DFT results

compound	symmetry	method	phonon-limited resistivity at 300 K along the best direction [μΩ cm]	ratio of the highest to the lowest resistivity by direction	phonon-limited resistivity at 77 K by Ziman's formula [μΩ cm]	rise of the phonon-limited resistivity with temperature at 300 K [% per K]	Drude lifetime of the electrons at 300 K [fs]	plasma energy in PBEsol [eV]
ZrAs	Fm-3m	PBEsol	34.56	1.00	6.61	0.350	3.9	6.06